Formula  Symmetry  Method  Remark  Magnetic moment [μB/formula unit]
La3Nb2Ge2  Cmcm  r²SCAN  -  0.00
Mn2CoGe  P4/mmm  PBEsol  -  5.15
MgBeS2  I-42d  r²SCAN  -  0.00
BaHg(CO3)2  R-3  r²SCAN+rVV10  -  0.00
CeCo2B6  Immm  PBE  -  0.00
AgMnZrS4  Imma  HSE06  not the ground state  4.00
HgWO4  P21/c  r²SCAN+rVV10  -  0.00
LaHfNbO5  Cmc21  r²SCAN  -  0.00
LuMnGe2  Cmmm  r²SCAN  -  0.00
Bi2HgSe2Cl4  C2/m  PBEsol  -  0.00
CeAgCd2  Pm-3m  r²SCAN  another spin order may be lower  1.64
La2Si3O9  P-1  r²SCAN+rVV10  -  0.00
VNiRhGa  F-43m  r²SCAN  -  2.35
Ce2O2S  P-3m1  r²SCAN  -  2.00
Ba2GdInSe5  Cmc21  r²SCAN+rVV10  -  0.00
TlICl  P21/c  r²SCAN+rVV10  -  0.00
KBaYF6  P-6  HSE06  -  0.00
BaSrV4O8  P21  r²SCAN  another spin order may be lower  8.01
MgHfPt2Sb2  I-42d  r²SCAN  -  0.00
Sr3Sc2O5I2  I4/mmm  HSE06+D3  -  0.00
Hg9Al2Ge4F24  P-3  r²SCAN+D4  -  0.00
TaNb2B6  P6/mmm  r²SCAN  -  0.00
Al2Ti6N9H2  P-3m1  r²SCAN  -  0.00
Pb3ZrO8  C2/c  HSE06  -  0.00
FeTeBr7  P1  r²SCAN+rVV10  -  0.00
MnSiO3  R-3  PBEsol+U  -  0.00
Sc3RuB7  Cmcm  r²SCAN  -  0.00
FeAu2Cu  P4/mmm  LDA  another spin order may be lower  2.93
Ta3Be2AlC  Fd-3m  r²SCAN  -  0.00
La2Fe2Zn3Pb  Cmcm  PBE  another spin order may be lower  3.82
RbIrF6  R-3m  LMBJ  other calculations of this phase find no net moment  2.0
NbCo2Zn  Fm-3m  r²SCAN+SOC  other calculations of this phase find no net moment  1.06